Task: estimate the r2SCAN result for Zr$_{4}$Rh$_{3}$Pd in #6.
Answer: field gradient Vzz (Pd) -5.42 ×10²¹ V/m², field gradient's asymmetry (Pd) 0.50, quadrupole coupling size (Pd) 86.5 MHz and highest NQR line (Pd) 24.8 MHz

Q: What does r2SCAN give for Ca$_{4}$MgTe$_{2}$Se$_{3}$ in #44?
A: The calculated least direct gap is 2.05 eV.